Computed values

| compound | space group | method | calculated absorption threshold measured from the band-gap energy [eV] | absorption threshold for vertical transitions at α = 10 μm⁻¹ [eV] | 589 nm absorption coefficient due to k-conserving transitions [per μm] | ideal solar cell efficiency for a 0.5 μm thick absorber with direct absorption only [%] |
|---|---|---|---|---|---|---|
| Sr2VS4 | P21/m | r²SCAN+rVV10 shifted to the HSE06 gap | 0.07 | 2.02 | 20 | 22.4 |
| orthorhombic FrLi2Bi | Pmmn | r²SCAN shifted to the HSE06 gap + SOC | 0.27 | 1.90 | 15 | 3.9 |
| orthorhombic BaAg2TiO4 | I222 | r²SCAN shifted to the HSE06 gap | 1.48 | 4.42 | 0.00 | 0.8 |
| triclinic Ti3TaO8 | P1 | r²SCAN+U shifted to the HSE06 gap | 0.01 | 1.65 | 5.2 | 29.9 |
| triclinic CsCO2N4 | P-1 | r²SCAN shifted to the HSE06 gap | 0.02 | 3.33 | 0.00 | 7.9 |
| orthorhombic Ba2CmO4 | Pbam | r²SCAN shifted to the HSE06 gap | 0.14 | 3.39 | 7.5 | 22.2 |
| MgCdZn2O4 | I-42m | r²SCAN shifted to the HSE06 gap | 0.04 | 3.18 | 0.00 | 12.0 |
| monoclinic Cs2Bi2USe6 | C2/m | r²SCAN+rVV10 shifted to the HSE06 gap | 0.60 | 3.83 | 0.00 | 3.9 |